Computed values

crystal	space group	functional	remark	result
La2GeBr2	R-3m	rev-vdW-DF2	-	unit cell volume (hexagonal axes, 15 atoms) 498.0 Å³
CuNbCl6	R3	r²SCAN	-	unit cell volume (hexagonal axes, 24 atoms) 598.8 Å³; volume per atom 24.95 Å³
MoRhP	P-62m	r²SCAN	-	unit cell volume 122.4 Å³; number of formula units Z 3; volume per atom 13.60 Å³
Sc3As2Se	P-3m1	GGA-PBEsol	-	unit cell volume 118.9 Å³; number of formula units Z 1
Cr3Si2O8	Cmce	HSE	-	unit cell volume (Z = 4) 513.8 Å³
HfGePo2Te2	Cm	vdW-DF-cx	-	unit cell volume (24 atoms) 709.9 Å³; volume per atom 29.58 Å³
Mg2Mn2SeTe3	P-4m2	r2SCAN+rVV10	not the ground state	unit cell volume 246.2 Å³; number of formula units Z 1; volume per atom 30.78 Å³
ordered BeGa0.5Al0.5AsTe	Pm	r2SCAN+rVV10	-	unit cell volume 180.2 Å³; number of atoms in the cell 8